Computed values

crystal & space group & theory & remark & Seebeck coefficient at zero doping and T = 300 K [μV/K] & Seebeck coefficient at zero doping and T = 600 K [μV/K] & Seebeck coefficient at zero doping and T = 900 K [μV/K] \\
\hline
Cu2InGaTe4 & I-42m & r2SCAN + spin-orbit coupling & The undoped crystal's own electrons and holes change the coefficient by 10 μV/K or more up to 10¹⁸ per cm³ at 300 K, up to 10¹⁹ at 600 K and up to 10²⁰ at 900 K, and the second set's often at heavier doping and lower temperature too. Those values, of which some even have their sign reversed, hang on the gap, and on giving electrons and holes the same relaxation time. r2SCAN usually makes a gap too narrow. HSE06 gives these bands a gap of 0.62 eV & -138 & -102 & -88 \\